r²SCAN run on CoIr2Pd2 [I4/mmm] finished: cell volume V (Z = 2) = 139.7 Å³
GGA-PBE run on BiGaSr6O2 [P4/mmm] finished: conventional cell volume = 276.1 Å³, number of atoms in the cell = 10
r²SCAN run on GaCu2Sc2 [P4/mbm] finished: unit cell volume (10 atoms) = 168.4 Å³, volume per atom = 16.84 Å³
GGA-PBE run on VAg2RbS4 [P-42m] finished: volume of the conventional unit cell = 251.0 Å³, number of atoms in the cell = 8
r2SCAN+U run on UNa2Br6 [P-3m1] finished: volume of the unit cell = 893.7 Å³, number of formula units Z = 3
r²SCAN run on GaCrTaC [P-3m1] finished: cell volume = 106.2 Å³, number of atoms in the cell = 8, volume per atom = 13.28 Å³
PET-OMat-S+D3(BJ) (machine-learned potential) run on anosovite-type Ta3N5 finished: conventional cell volume (32 atoms) = 410.0 Å³, volume per atom = 12.81 Å³
GGA-PBEsol run on Sn3AuPd12 [P4/mmm] finished: unit cell volume = 248.8 Å³, number of formula units Z = 1
r²SCAN run on LaPd2Zn [R-3m] finished: cell volume (hexagonal axes, 12 atoms) = 246.0 Å³, volume per atom = 20.50 Å³
WC run on CdSb2 [P-3m1] finished: unit-cell volume = 81.11 Å³, number of formula units Z = 1
r²SCAN run on SnGe15 [P3m1] finished: volume of the conventional unit cell = 377.1 Å³, number of atoms in the cell = 16
r²SCAN run on ZrBa2O3F2 [P4/nmm] finished: unit cell volume = 260.0 Å³, number of formula units Z = 2
GGA-PBE run on PtCa [Pm-3m] finished: cell volume (2 atoms) = 42.64 Å³, volume per atom = 21.32 Å³
SOGGA11 run on AuK [Cmcm] finished: unit cell volume (8 atoms) = 329.8 Å³
r2SCAN+rVV10 run on PtK4Te2 [R-3m] finished: unit cell volume (hexagonal axes, Z = 3) = 801.6 Å³, volume per atom = 38.17 Å³
r²SCAN run on GaSn4S8 [F-43m] finished: cell volume (Z = 4) = 1231 Å³, volume per atom = 23.67 Å³
PET-OMAD-S (machine-learned potential) run on RhBa2 [P-3m1] finished: unit-cell volume (Z = 1) = 128.3 Å³, volume per atom = 42.76 Å³
rigid-ion Morse (force field) run on ZnMg3O4 [Cmmm] finished: cell volume = 150.5 Å³, number of atoms in the cell = 16
r²SCAN run on WNb2La2BaO12 [C2/c] finished: unit-cell volume = 1071 Å³, number of atoms in the cell = 72
r2SCAN+rVV10 run on YGaBr [P-3m1] finished: unit cell volume = 154.3 Å³, number of atoms in the cell = 6, volume per atom = 25.71 Å³
HSE06 run on NiCr [P4/mmm] finished: cell volume = 21.30 Å³, number of formula units Z = 1
r2SCAN+rVV10 run on SrHfB2O6 [R-3] finished: volume of the unit cell (hexagonal axes) = 359.7 Å³, number of atoms in the cell = 30
HSE06 run on Lu3MgO [Pm-3m] finished: conventional cell volume (Z = 1) = 105.1 Å³
LDA run on ZnCa3O4 [R-3m] finished: cell volume V (hexagonal axes) = 291.3 Å³, number of formula units Z = 3
r2SCAN+rVV10 run on CdBa2Se3 [Pnma] finished: cell volume = 745.0 Å³, number of formula units Z = 4
r2SCAN+rVV10 run on La3Sb2S [P-3m1] finished: unit cell volume (Z = 1) = 188.6 Å³
EAM (force field) run on TaW5 [P2/m] finished: unit cell volume (6 atoms) = 96.86 Å³
r²SCAN run on ZnCo [Pm-3m] finished: unit cell volume = 23.29 Å³, number of formula units Z = 1, volume per atom = 11.64 Å³
r²SCAN run on InGeO3 [P-31m] finished: unit cell volume (Z = 2) = 145.9 Å³
r²SCAN run on zincblende CoN finished: volume of the unit cell = 76.88 Å³, number of atoms in the cell = 8
LAK run on Lu2Ba3S6 [I4/mmm] finished: conventional cell volume (Z = 2) = 663.1 Å³
r2SCAN+U run on FeAgF3 [Cmmm] finished: unit-cell volume (Z = 2) = 133.1 Å³